Simulation summary

A vacancy on the germanium sublattice (V_Ge) in AgCuHgGeS₄ (I4̄) was studied in r²SCAN with HSE06 band edges (remark: further charges may be stable), where its zero-phonon transition energy for hole capture by the q = +1 defect equals 0.52 eV, its relaxation energy for hole capture in charge state +1 equals 0.38 eV, its mean phonon energy E_ph for capture of a hole by the +1 charge state equals 16 meV, its Huang–Rhys factor S (lower bound, hole capture, q = +1) equals 24.0 and its ΔE_b (classical, nonradiative hole capture, q = +1) equals 0.01 eV.

Within r²SCAN with HSE06 band edges, nickel incorporated on the gallium sublattice (Ni_Ga) in beta-Ga₂O₃ (crystallographic site 4i, (x, y, z) = (0.34, 0, 0.19)) is found to have a zero-phonon transition energy for hole capture by the q = -1 defect of 2.27 eV, a relaxation energy for hole capture in charge state -1 of 0.86 eV, a mean phonon energy E_ph for capture of a hole by the -1 charge state of 64 meV, a Huang–Rhys factor S (lower bound, hole capture, q = -1) of 13.3, a ΔE_b (classical, nonradiative hole capture, q = -1) of 0.58 eV and a peak emission energy E_em for hole capture at charge -1 (if radiative) of 1.41 eV.

Nitrogen incorporated on the tellurium sublattice (N_Te) in defect chalcopyrite ZnGa₂Te₄ was studied in r²SCAN+rVV10 with HSE06 band edges (remark: further charges may be stable), where its zero-phonon line for electron capture in charge state 0 equals 1.64 eV.

Within HSE06, Ba on B's site in h-BN (P63/mmc) is found to have a zero-phonon line for electron capture in charge state 0 of 3.39 eV and an average phonon energy for electron capture in charge state 0 of 104 meV.

Hydrogen in an interstitial position (Hᵢ) in Sr₂Bi₂O₂S₃ (C2/m) was studied in r²SCAN with HSE06 band edges, where its zero-phonon transition energy for hole capture by the q = -1 defect equals 1.32 eV and its relaxation energy for hole capture in charge state -1 equals 1.48 eV.

Tin incorporated on the silicon sublattice (Sn_Si) in sinoite (Si₂ON₂) was studied in r²SCAN with HSE06 band edges, where its zero-phonon transition energy for hole capture by the q = -2 defect equals 4.47 eV, its relaxation energy for hole capture in charge state -2 equals 1.87 eV, its mean phonon energy E_ph for capture of a hole by the -2 charge state equals 47 meV, its Huang–Rhys factor S (lower bound, hole capture, q = -2) equals 39.9, its ΔE_b (classical, nonradiative hole capture, q = -2) equals 0.91 eV and its peak emission energy E_em for hole capture at charge -2 (if radiative) equals 2.60 eV.

Interstitial N in orthorhombic ZnGeN2 (Pna21) was studied in r²SCAN with HSE06 band edges, where its zero-phonon transition energy for hole capture by the q = 0 defect equals 1.64 eV, its relaxation energy for hole capture in charge state 0 equals 0.64 eV, its mean phonon energy E_ph for capture of a hole by the 0 charge state equals 101 meV, its Huang–Rhys factor S (lower bound, hole capture, q = 0) equals 6.3, its ΔE_b (classical, nonradiative hole capture, q = 0) equals 0.40 eV and its peak emission energy E_em for hole capture at charge 0 (if radiative) equals 1.00 eV.

Within DD-RSH-CAM, niobium incorporated on the zirconium sublattice (Nb_Zr) in orthorhombic CaZrO₃ is found to have a zero-phonon transition energy for hole capture by the q = 0 defect of 5.00 eV, a relaxation energy for hole capture in charge state 0 of 1.17 eV, a mean phonon energy E_ph for capture of a hole by the 0 charge state of 85 meV, a Huang–Rhys factor S (lower bound, hole capture, q = 0) of 13.6, a ΔE_b (classical, nonradiative hole capture, q = 0) of 3.16 eV and a peak emission energy E_em for hole capture at charge 0 (if radiative) of 3.84 eV.

An yttrium-on-copper antisite defect (Y_Cu) in YCuOSe (P4/nmm) was studied in r²SCAN with HSE06 band edges, where its zero-phonon transition energy for hole capture by the q = +1 defect equals 1.34 eV, its relaxation energy for hole capture in charge state +1 equals 0.45 eV, its mean phonon energy E_ph for capture of a hole by the +1 charge state equals 19 meV, its Huang–Rhys factor S (lower bound, hole capture, q = +1) equals 23.4, its ΔE_b (classical, nonradiative hole capture, q = +1) equals 0.43 eV and its peak emission energy E_em for hole capture at charge +1 (if radiative) equals 0.88 eV.

Silicon incorporated on the boron sublattice (Si_B) in Sr₃B₂S₆ (C2/c) was studied in r²SCAN with HSE06 band edges, where its zero-phonon transition energy for hole capture by the q = 0 defect equals 1.78 eV, its relaxation energy for hole capture in charge state 0 equals 1.05 eV, its mean phonon energy E_ph for capture of a hole by the 0 charge state equals 34 meV, its Huang–Rhys factor S (lower bound, hole capture, q = 0) equals 31.4, its ΔE_b (classical, nonradiative hole capture, q = 0) equals 0.13 eV and its peak emission energy E_em for hole capture at charge 0 (if radiative) equals 0.73 eV.

O on N's site in CaMg3SiN4 (I41/a) (site 16f at 0.09 0.42 0.18) was studied in r²SCAN with HSE06 band edges, where its zero-phonon transition energy for hole capture by the q = 0 defect equals 3.37 eV, its relaxation energy for hole capture in charge state 0 equals 1.17 eV, its mean phonon energy E_ph for capture of a hole by the 0 charge state equals 58 meV, its Huang–Rhys factor S (lower bound, hole capture, q = 0) equals 20.1 and its peak emission energy E_em for hole capture at charge 0 (if radiative) equals 2.20 eV.

Within r²SCAN+rVV10 with HSE06 band edges, a vacancy on the sulfur sublattice (V_S) in SrAu₂S₂ (I4₁/amd) is found to have a zero-phonon transition energy for hole capture by the q = -2 defect of 1.82 eV, a relaxation energy for hole capture in charge state -2 of 0.46 eV, a peak emission energy E_em for hole capture at charge -2 (if radiative) of 1.36 eV and an emission FWHM at 300 K for hole capture in charge state -2 of 0.37 eV.

Within r²SCAN with HSE06 band edges, silicon incorporated on the arsenic sublattice (Si_As) in AlAsO₄ (P3₁21) (remark: further charges may be stable) is found to have a zero-phonon line for electron capture in charge state 0 of 3.44 eV, a reorganisation energy λ for electron capture by a centre of charge 0 of 1.18 eV, an average phonon energy for electron capture in charge state 0 of 85 meV, a Huang–Rhys factor (lower bound) for electron capture in the 0 charge state of 13.9, a configuration-coordinate crossing-point barrier for electron capture by the 0 charge state of 1.09 eV and a luminescence band maximum for radiative capture of an electron by the defect with charge 0 of 2.26 eV.

Within r²SCAN with HSE06 band edges, chlorine incorporated on the oxygen sublattice (Cl_O) in LaNbO₄ (I4₁/a) (remark: further charges may be stable) is found to have a zero-phonon transition energy for hole capture by the q = 0 defect of 4.10 eV, a relaxation energy for hole capture in charge state 0 of 0.99 eV, a mean phonon energy E_ph for capture of a hole by the 0 charge state of 69 meV, a Huang–Rhys factor S (lower bound, hole capture, q = 0) of 14.4 and a peak emission energy E_em for hole capture at charge 0 (if radiative) of 3.11 eV.

Within r²SCAN with HSE06 band edges, fluorine incorporated on the oxygen sublattice (F_O) in CaGeO₃ (P1̄) (crystallographic site 2i, (x, y, z) = (0.36, 0.88, 0.62)) is found to have a zero-phonon transition energy for hole capture by the q = -1 defect of 3.24 eV, a relaxation energy for hole capture in charge state -1 of 1.70 eV, a mean phonon energy E_ph for capture of a hole by the -1 charge state of 43 meV, a Huang–Rhys factor S (lower bound, hole capture, q = -1) of 39.2, a ΔE_b (classical, nonradiative hole capture, q = -1) of 0.35 eV and a peak emission energy E_em for hole capture at charge -1 (if radiative) of 1.54 eV.

Within r²SCAN with HSE06 band edges, hydrogen in an interstitial position (Hᵢ) in Sr₃InRhO₆ (R3̄c) is found to have a zero-phonon transition energy for hole capture by the q = -1 defect of 2.04 eV, a relaxation energy for hole capture in charge state -1 of 1.03 eV, a peak emission energy E_em for hole capture at charge -1 (if radiative) of 1.01 eV and an emission FWHM at 300 K for hole capture in charge state -1 of 0.56 eV.

A vacancy on the tellurium sublattice (V_Te) in AgGaTeSe (Cc) was studied in r²SCAN+rVV10 with HSE06 band edges, where its zero-phonon transition energy for hole capture by the q = -1 defect equals 0.84 eV, its relaxation energy for hole capture in charge state -1 equals 0.20 eV, its mean phonon energy E_ph for capture of a hole by the -1 charge state equals 16 meV, its Huang–Rhys factor S (lower bound, hole capture, q = -1) equals 12.1, its ΔE_b (classical, nonradiative hole capture, q = -1) equals 0.53 eV and its peak emission energy E_em for hole capture at charge -1 (if radiative) equals 0.65 eV.

Nitrogen incorporated on the oxygen sublattice (N_O) in hafnon (HfSiO₄) was studied in r²SCAN with HSE06 band edges, where its zero-phonon line for electron capture in charge state 0 equals 4.64 eV, its reorganisation energy λ for electron capture by a centre of charge 0 equals 1.13 eV, its average phonon energy for electron capture in charge state 0 equals 70 meV, its Huang–Rhys factor (lower bound) for electron capture in the 0 charge state equals 16.2, its configuration-coordinate crossing-point barrier for electron capture by the 0 charge state equals 2.70 eV and its luminescence band maximum for radiative capture of an electron by the defect with charge 0 equals 3.50 eV.

A vacancy on the potassium sublattice (V_K) in K₅AgO₂S (P4/mmm) (on the 1a site, fractional coordinates 0, 0, 0) was studied in r²SCAN+rVV10 with HSE06 band edges (remark: further charges may be stable), where its zero-phonon line for electron capture in charge state 0 equals 1.90 eV, its reorganisation energy λ for electron capture by a centre of charge 0 equals 0.63 eV, its average phonon energy for electron capture in charge state 0 equals 59 meV, its Huang–Rhys factor (lower bound) for electron capture in the 0 charge state equals 10.7, its configuration-coordinate crossing-point barrier for electron capture by the 0 charge state equals 0.64 eV and its luminescence band maximum for radiative capture of an electron by the defect with charge 0 equals 1.27 eV.

Chlorine incorporated on the oxygen sublattice (Cl_O) in Sr₆TiO₈ (Fm3̄m) (24e Wyckoff site, (x, y, z) = (0.2, 0, 0)) was studied in r²SCAN with HSE06 band edges (remark: further charges may be stable), where its zero-phonon transition energy for hole capture by the q = 0 defect equals 3.68 eV, its relaxation energy for hole capture in charge state 0 equals 1.26 eV, its mean phonon energy E_ph for capture of a hole by the 0 charge state equals 59 meV, its Huang–Rhys factor S (lower bound, hole capture, q = 0) equals 21.3, its ΔE_b (classical, nonradiative hole capture, q = 0) equals 1.17 eV and its peak emission energy E_em for hole capture at charge 0 (if radiative) equals 2.42 eV.

A selenium self-interstitial (Seᵢ) in Tl₃BSe₃ (P2₁/m) was studied in r²SCAN+rVV10 with HSE06 band edges, where its zero-phonon line for electron capture in charge state -1 equals 0.67 eV, its reorganisation energy λ for electron capture by a centre of charge -1 equals 0.38 eV, its average phonon energy for electron capture in charge state -1 equals 18 meV, its Huang–Rhys factor (lower bound) for electron capture in the -1 charge state equals 20.7 and its configuration-coordinate crossing-point barrier for electron capture by the -1 charge state equals 0.06 eV.

Within r²SCAN+rVV10 with HSE06 band edges, lithium in an interstitial position (Liᵢ) in PdSeO₃ (P2₁/m) is found to have a zero-phonon transition energy for hole capture by the q = 0 defect of 1.97 eV, a relaxation energy for hole capture in charge state 0 of 0.19 eV, a mean phonon energy E_ph for capture of a hole by the 0 charge state of 55 meV, a Huang–Rhys factor S (lower bound, hole capture, q = 0) of 3.5, a ΔE_b (classical, nonradiative hole capture, q = 0) of 4.15 eV and a peak emission energy E_em for hole capture at charge 0 (if radiative) of 1.78 eV.

Tin incorporated on the indium sublattice (Sn_In) in LiMg₂InSe₄ (Pmn2₁) was studied in r²SCAN+rVV10 with HSE06 band edges, where its zero-phonon transition energy for hole capture by the q = 0 defect equals 2.06 eV, its relaxation energy for hole capture in charge state 0 equals 0.52 eV, its mean phonon energy E_ph for capture of a hole by the 0 charge state equals 26 meV, its Huang–Rhys factor S (lower bound, hole capture, q = 0) equals 19.8, its ΔE_b (classical, nonradiative hole capture, q = 0) equals 1.15 eV and its peak emission energy E_em for hole capture at charge 0 (if radiative) equals 1.54 eV.

Eu on Sr's site in SrTiN2 (P4/nmm) was studied in r²SCAN with HSE06 band edges, where its zero-phonon transition energy for hole capture by the q = 0 defect equals 1.21 eV, its relaxation energy for hole capture in charge state 0 equals 0.28 eV and its peak emission energy E_em for hole capture at charge 0 (if radiative) equals 0.92 eV.